First-principles data

Formula & Symmetry & Case & Method & Remark & Result & lab value \\
\hline
CsAg3F9 & P6/mmm & - & r²SCAN & - & magnetic moment 0.0 μB/atom & - \\
Ba2IrO6 & P63mc & - & r²SCAN & - & magnetic transition temperature from mean-field theory (MFT) 188 K; paramagnetic Curie–Weiss temperature 188 K; width of the magnon spectrum 148 meV & - \\
SrAg$_{2}$GaGe & Imm2, no. 44 & - & r²SCAN & - & Ga NQCC (absolute value) 13.0 MHz; highest ν$_{NQR}$(Ga) 7.17 MHz; EFG tensor eigenvalue V$_{zz}$ for Ge 3.55 ×10²¹ V/m²; asymmetry parameter η of the Ge EFG tensor 0.86; Ge NQCC (absolute value) 16.8 MHz; highest ν$_{NQR}$(Ge) 2.62 MHz & - \\
MgNi$_{2}$O$_{3}$ & Cmmm, no. 65 & lattice fixed to that of MgCu$_{2}$O$_{3}$ & HSE06 & doubtful: the run may have ended in a false, metastable or unconverged electronic or spin state & magnetic moment 0.0 μB/atom & - \\
Hg$_{2}$BeTe$_{3}$ & Cc, no. 9 & - & r²SCAN & - & bulk elastic modulus 45 GPa & - \\
Y$_{5}$CSe$_{4}$ & I4/m, no. 87 & (310) surface plane & r²SCAN & - & surface energy γ 0.7 J/m^2 & - \\
1T-platinum disulfide & P$\bar{3}$m1, no. 164 & - & revTPSS & it relaxed far from the starting structure & formation energy from the elements -0.3 eV/atom & formation enthalpy = -108.8 kJ/mol \\
Sr(IO$_{3}$)$_{2}$·H$_{2}$O & P2$_{1}$/c, no. 14 & - & r2SCAN0 & - & computed bandgap energy 6.5 eV & - \\
Co$_{2}$Ru & Fd$\bar{3}$m, no. 227 & - & r²SCAN & - & crystal density 10.07 g/cc; ΔE vs. competing phases 119 meV atom⁻¹; cohesive energy E$_{c}$ 5.13 eV/atom; N(E$_{F}$) 0.44 per eV per atom & - \\
LiGaI3 & P21/m & - & r2SCAN+rVV10 & - & bulk elastic modulus 15 GPa & - \\
LaZnSbO & P4/nmm, no. 129 & vacancy on the Zn sublattice ($\mathrm{V_{Zn}}$) & DD-RSH-CAM & - & acceptor level (0/−) above E$_{v}$ 0.01 eV; acceptor level (0/−) below E$_{c}$ 0.78 eV; double acceptor level (−/2−) above E$_{v}$ 0.05 eV; double acceptor level (−/2−) below E$_{c}$ 0.74 eV & - \\
interface of ZnSSe (Se content 87.5%) with GaAs, strained to Ge (110) & - & - & HSE06 with spin–orbit coupling & this method failed a lab check: barrier for electrons & barrier height for electrons going from ZnS$_{0.125}$Se$_{0.875}$ to GaAs -0.047 eV & - \\